{"compound": "Sr2ScF7", "space_group": "P21/c, no. 14", "system": "neutral V_Sr center, 4e (0.24, 0.06, 0.32), Sr-rich environment", "method": "r²SCAN", "E_form [eV]": 14.91}
{"compound": "InTiVI6", "space_group": "C2, no. 5", "method": "r2SCAN+U+rVV10", "hole effective mass along the c axis [m₀]": 0.48, "b-axis hole mass mh,b [m₀]": 0.56, "mh* (∥ a) [m₀]": 0.57}